{"compound": "K₃WP₃", "space_group": "Cmc2₁", "method": "r²SCAN+rVV10", "magnetic moment [μB per formula unit]": 0.00}
{"compound": "HgB₄O₇", "space_group": "Pmn2₁", "method": "DFT-HSE06", "net magnetic moment [μB/formula unit]": 0.00}
{"compound": "ZnMnAl₄Se₈", "space_group": "P-4", "method": "DFT-r2SCAN", "total spin moment per formula unit [μB]": 0.00}
{"compound": "Li₂Mg₄NiMnO₈", "space_group": "I4/mmm", "method": "r²SCAN+rVV10", "magnetic moment [μB per formula unit]": 5.00}
{"compound": "TlCuSe₂", "space_group": "I-42d", "method": "r²SCAN+rVV10", "net magnetic moment [μB/formula unit]": 0.00}
{"compound": "MoFe3Te4", "space_group": "P-43m", "method": "DFT-PBEsol", "remark": "another spin order may be lower", "net magnetisation [μB per formula unit]": 7.84}
{"compound": "CsRbAu2", "space_group": "I41/amd", "method": "DFT-PBE", "total magnetic moment [μB per formula unit]": 0.00}
{"compound": "MnAg₃S₄", "space_group": "I-42m", "method": "DFT-HSE06", "total magnetic moment [μB per formula unit]": 2.0}
{"compound": "Ti₃Ni₁₃", "space_group": "P-6m2", "method": "SOGGA", "magnetic moment [μB per formula unit]": 2.25}
{"compound": "Ti2Rh3", "space_group": "I4/mmm", "method": "DFT-r2SCAN", "net magnetic moment [μB/formula unit]": 0.00}
{"compound": "CuIn31Te16S32", "space_group": "Cm", "method": "r²SCAN+rVV10", "remark": "the magnetic order is undecided", "total magnetic moment per formula unit [μB]": 2.00}
{"compound": "Ta₃B₈", "space_group": "Cmmm", "method": "DFT-r2SCAN", "total spin moment [μB/formula unit]": 0.00}
{"compound": "Ti₅RhSb₃", "space_group": "P6₃/mcm", "method": "DFT-PBEsol", "magnetic moment per formula unit [μB]": 0.00}
{"compound": "Rh₄ZnSi₂", "space_group": "C2/m", "method": "DFT-r2SCAN", "magnetic moment [μB per formula unit]": 0.00}
{"compound": "VMnP", "space_group": "P4/nmm", "method": "DFT-PBE", "remark": "other calculations of this phase find no net moment", "magnetic moment [μB/formula unit]": 1.05}
{"compound": "orthorhombic YNiO₃", "method": "DFT-r2SCAN", "total spin moment [μB/formula unit]": 1.0}